Calculations on Nb₅Ir [Cmmm] with PBEsol yield a bulk modulus B_0 of 215 GPa. Calculations on In₂Al₃P₄Sb [Imm2] (on the lattice of In2Al3As4Sb) with PBEsol yield a bulk modulus B_0 of 47 GPa. With PBEsol, we obtain for RbNa2Sc3Se6 [Cm] a bulk modulus B_0 of 44 GPa. With PBEsol, we obtain for Ni₂CuAl [Pmmm] a bulk modulus B_0 of 186 GPa. Calculations on AgHg2InSe3S [Cm] with PBEsol yield a bulk modulus B_0 of 46 GPa. Calculations on ErNiC2 [Amm2] with r2SCAN yield a bulk modulus B_0 of 176 GPa. Calculations on YCoSb₂ [P4/nmm] with r2SCAN yield a bulk modulus B_0 of 78 GPa. Calculations on FeCoPd2P2 [P-4m2] with r2SCAN yield a bulk modulus B_0 of 192 GPa. With r2SCAN, we obtain for TbNiGe2 [Cmcm] a bulk modulus B_0 of 111 GPa. With r2SCAN, we obtain for Ag₂SiS₃ [P2₁/c] a bulk modulus B_0 of 42 GPa. With r2SCAN, we obtain for Y₂CuZn₄Ga₃ [P4̄m2] a bulk modulus B_0 of 91 GPa. Calculations on CaMnFe₄O₈ [F4̄3m] with r2SCAN+U yield a bulk modulus B_0 of 163 GPa. With r2SCAN, we obtain for Ti₂Si₂AsTe [P4mm] a bulk modulus B_0 of 107 GPa. Calculations on Th2Al7 [Pbam] with r2SCAN yield a bulk modulus B_0 of 90 GPa. Calculations on TeAsI [C2/m] with PET-MAD-S 1.6+D3(BJ) (machine-learned potential) yield a bulk modulus B_0 of 20 GPa. Calculations on CaTiWO₆ [P3̄1c] with r2SCAN yield a bulk modulus B_0 of 117 GPa. Calculations on Rb₂CoS₂ [Ibam] with r2SCAN+rVV10 yield a bulk modulus B_0 of 29 GPa. Calculations on Rb₂B₁₂H₁₂ [Fm3̄] with r2SCAN yield a bulk modulus B_0 of 12 GPa. Calculations on Hf₄TaIn₃ [I4/mmm] with r2SCAN yield a bulk modulus B_0 of 115 GPa. With PET-MAD-S 1.6 (machine-learned potential), we obtain for ZnPbP2 [P-4m2] a bulk modulus B_0 of 64 GPa. With r2SCAN, we obtain for SrNi₂Si₂ [Cmcm] a bulk modulus B_0 of 70 GPa. With LDA, we obtain for Zr₃RuRhPtIn₃ [P6̄] a bulk modulus B_0 of 159 GPa. Calculations on TiCoB [P-62m] with r2SCAN yield a bulk modulus B_0 of 251 GPa. With r2SCAN, we obtain for WRu4Ag3 [I4/mmm] a bulk modulus B_0 of 207 GPa.